{"formula": "V3Sb2", "sg": "P21/m", "xc": "r2SCAN+rVV10", "net magnetization [μB/atom]": 0.00}
{"formula": "O4PuYb", "sg": "R-3m", "xc": "r²SCAN", "net magnetization [μB/atom]": 0.33}
{"formula": "CuFeNiTe3", "sg": "P21/m", "xc": "r2SCAN+rVV10", "net magnetization [μB/atom]": 0.00}
{"formula": "AsCrFe", "sg": "P-62m", "xc": "r²SCAN", "net magnetization [μB/atom]": 0.38}
{"formula": "Na3EuBi2S6", "sg": "C2/m", "xc": "PBEsol", "net magnetization [μB/atom]": 0.50}
{"formula": "CoRu7Ta2", "sg": "P3m1", "xc": "r²SCAN", "net magnetization [μB/atom]": 0.14}
{"formula": "CrPt6V2W3", "sg": "C2/m", "xc": "r²SCAN", "remark": "not the ground state", "net magnetization [μB/atom]": 0.28}
{"formula": "ScZr", "sg": "P-6m2", "xc": "r²SCAN", "net magnetization [μB/atom]": 0.14}
{"formula": "O2TeY2", "sg": "I4/mmm", "xc": "r2SCAN+D4", "net magnetization [μB/atom]": 0.00}
{"formula": "LaN3O7Sr5V2", "sg": "P-1", "xc": "r²SCAN", "net magnetization [μB/atom]": 0.00}
{"formula": "CsSeTeTi", "sg": "Cc", "xc": "PBEsol", "net magnetization [μB/atom]": 0.25}
{"formula": "Rh5Sc6Ti", "sg": "Cmmm", "xc": "r²SCAN", "net magnetization [μB/atom]": 0.00}
{"formula": "MgRhB", "sg": "Pnma", "xc": "r²SCAN", "net magnetization [μB/atom]": 0.00}
{"formula": "Al5SnAs3Te", "sg": "Cm", "xc": "r²SCAN", "net magnetization [μB/atom]": 0.00}
{"formula": "CoFeGeSi", "sg": "P21", "xc": "r²SCAN", "net magnetization [μB/atom]": 0.34}
{"formula": "AlNiO3", "sg": "R3c", "xc": "MGGAC", "net magnetization [μB/atom]": 0.20}
{"formula": "Mo3VSe3Te5", "sg": "P3m1", "case": "at 6 GPa", "xc": "rev-vdW-DF2", "net magnetization [μB/atom]": 0.07}
{"formula": "BrEuO", "sg": "P4/nmm", "case": "+2.4% strain along the [001] axis, no transverse cell relaxation", "xc": "r2SCAN+D3(BJ)", "net magnetization [μB/atom]": 2.00}
{"formula": "CrMnSb2", "sg": "P-3m1", "xc": "r²SCAN", "net magnetization [μB/atom]": 1.76}
{"formula": "CaCrLaO6Ti", "sg": "Pc", "xc": "r2SCAN+U", "net magnetization [μB/atom]": 0.00}
{"formula": "FeO2", "sg": "P42nm", "xc": "mTASK", "net magnetization [μB/atom]": 0.00}
{"formula": "Be2SeTe", "sg": "R3m", "xc": "HSE06+D3", "net magnetization [μB/atom]": 0.00}
{"formula": "NaO9Pu2Rb3", "sg": "P-3m1", "xc": "r²SCAN", "net magnetization [μB/atom]": 0.00}
{"formula": "Fe2Ir(001) surface", "sg": "C2/m", "case": "11.7 Å thick film", "xc": "r2SCAN+rVV10", "net magnetization [μB/atom]": 2.30}
{"formula": "skutterudite CeRu4Sb12", "xc": "rVV10", "net magnetization [μB/atom]": 0.00}
{"formula": "NiO6Sr2U", "sg": "P21/c", "xc": "r2SCAN+U", "net magnetization [μB/atom]": 0.00}
{"formula": "Ba3CoN2O", "sg": "P4/mmm", "xc": "LDA", "net magnetization [μB/atom]": 0.18}
{"formula": "RuO2", "sg": "P21/c", "xc": "r²SCAN", "net magnetization [μB/atom]": 0.00}
{"formula": "CaBe2Ge2-type Co2P2U", "xc": "PBEsol", "remark": "doubtful", "net magnetization [μB/atom]": 0.43}
{"formula": "RbTiCdAs2", "sg": "Pmmn", "xc": "r²SCAN", "net magnetization [μB/atom]": 0.00}
{"formula": "Y2FeRh5B2", "sg": "P4/mbm", "xc": "r²SCAN", "net magnetization [μB/atom]": 0.46}
{"formula": "B2Mn3(101) surface", "sg": "P4/mbm", "case": "5.1 Å thick film", "xc": "HISS", "net magnetization [μB/atom]": 2.05}